According to r²SCAN+rVV10, half-Heusler HfCoSb has a conventional cell volume (Z = 4) of 217.0 Å³. At the rev-vdW-DF2 level, tetragonal Ge$_2$TeSe (P4/mmm) shows a conventional cell volume of 98.93 Å³, a number of atoms in the cell of 4 and a volume per atom of 24.73 Å³. According to PET-OMat-S (machine-learned potential), trigonal GaAl$_3$N$_4$ (P3m1) has a volume of the unit cell (8 atoms) of 87.26 Å³ and a volume per atom of 10.91 Å³. At the r2SCAN level, ZrTiB2C (R3m) shows a volume of the conventional unit cell (hexagonal axes) of 154.3 Å³ and a number of atoms in the cell of 15. At the PBEsol level, Sr2LaTaP4 (C2/m) shows a volume of the unit cell of 378.3 Å³ and a number of atoms in the cell of 16. At the MACE-MPA-0 (machine-learned potential) level, tetragonal Mn$_3$FeNi$_2$ (P4/mmm) shows a conventional cell volume of 73.66 Å³, a number of atoms in the cell of 6 and a volume per atom of 12.28 Å³. At the HSE06 level, tetragonal BaWO$_4$ (I4$_1$/amd) shows a volume of the conventional unit cell of 464.8 Å³, a number of formula units Z of 4 and a volume per atom of 19.36 Å³. According to r2SCAN, NbMo5 (Cmmm) has a volume of the unit cell of 191.8 Å³, a number of formula units Z of 2 and a volume per atom of 15.98 Å³. At the r²SCAN+rVV10 level, cubic K$_3$CuO (Pm$\bar{3}$m) shows a cell volume of 142.6 Å³ and a number of formula units Z of 1. According to MACE-MPA-0 (machine-learned potential), orthorhombic TiTaGaAl (Pmmm) has a volume of the unit cell (Z = 1) of 64.20 Å³. According to PBEsol, hexagonal Ba$_3$LaIr$_2$O$_9$ (P6$_3$/mmc) has a unit cell volume of 452.7 Å³, a number of atoms in the cell of 30 and a volume per atom of 15.09 Å³. At the GAM level, rhombohedral NbMo$_6$ (R$\bar{3}$m) shows a cell volume (hexagonal axes) of 336.8 Å³, a number of atoms in the cell of 21 and a volume per atom of 16.04 Å³.